First-principles data

r2SCAN with HSE06 band edges run on zinc blende carborundum, ruthenium substituting for carbon, growth conditions most conducive to defect formation (remark: further charges may be stable) finished: formation energy with Fermi level in mid gap = 5.97 eV
r2SCAN+SOC run on Ba8Rh3Ag (space group R-3m), neutral Ba vacancy (next to 1 Ag and 2 Rh), 24-atom cell finished: density of states within about 0.4 eV of the Fermi level = 0.658 states/eV per atom
r²SCAN run on YZn (space group No. 63) finished: colour CIELAB (L*) = 80, colour CIELAB (a*) = -4, colour CIELAB (b*) = 19, colour CIELAB (C*) = 19
HSE06+SOC run on AgHg₂InTe₄ (space group No. 121) finished: undoped conductivity over relaxation time (a, 300 K) = 0.0083 ×10¹⁸ per Ω m s, undoped conductivity over relaxation time (a, 600 K) = 0.21 ×10¹⁸ per Ω m s, undoped conductivity over relaxation time (a, 900 K) = 0.73 ×10¹⁸ per Ω m s, undoped conductivity over relaxation time (c, 300 K) = 0.0085 ×10¹⁸ per Ω m s, undoped conductivity over relaxation time (c, 600 K) = 0.21 ×10¹⁸ per Ω m s, undoped conductivity over relaxation time (c, 900 K) = 0.73 ×10¹⁸ per Ω m s
r²SCAN run on yttrium dialuminide (space group No. 194) finished: wavelength (dip in reflectance) = 400 nm, reflectance (dip in reflectance) = 52 %
r2SCAN+rVV10 run on C₂H₁₀BGa (space group No. 19) finished: electron density of states mass = 7.1 m_e, effective density of conduction states at 300 K = 4.7e+20 per cm³, distance to the next conduction band = 0.00 eV, hole mass = 20 m_e, hole density of states mass = 17 m_e, effective density of valence states at 300 K = 1.8e+21 per cm³
G0W0 from r2SCAN, with spin-orbit coupling where it matters, averaged at 300 K, over all directions run on Sc₂Ti₂O₇ (space group No. 227) finished: mean electron mass by G0W0 = 1.341 mₑ
r²SCAN run on MgTa₂Ir₂ (space group No. 127) finished: absorption of a small sphere in water (400 to 700 nm) = 11 μm²/μm³, absorption of a small sphere in water (700 to 1350 nm) = 4.4 μm²/μm³